Computed values

Calculations on carbon (C) (R-3m) (under biaxial strain of -1.2% in the (0001) plane) with rev-vdW-DF2 yield a strain component in the direction normal to (0001) of -0.312 %. Calculations on Ge2SbGaTe5 (P3m1) (under biaxial strain of +1% in the (0001) plane) with rev-vdW-DF2 yield a strain component in the direction normal to (0001) of -1.163 %. Calculations on calcite (calcium carbonate) (under biaxial strain of +1.6% in the (0001) plane) with DFT (PBEsol) yield a strain component in the direction normal to (0001) of -2.201 %. Calculations on SnGeSSe (R3m) (+3% biaxial strain in the (0001) plane) with DFT (PBEsol) yield a strain component in the direction normal to (0001) of -3.362 %. With DFT (PBEsol), we obtain for α-titanium (under biaxial strain of -2.4% in the (0001) plane) a strain component in the direction normal to (0001) of 2.185 %. Calculations on AlGaO3 (R3m) (under biaxial strain of -0.5% in the (0001) plane) with PBE+D3(BJ) yield a strain component in the direction normal to (0001) of 1.101 %. With DFT (PBEsol), we obtain for rhombohedral elemental antimony (R-3m) (under biaxial strain of -1% in the (0001) plane) a strain component in the direction normal to (0001) of 1.081 %. Calculations on niggliite (SnPt) (under biaxial strain of -3.6% in the (0001) plane) with DFT (PBEsol) yield a strain component in the direction normal to (0001) of 2.968 %.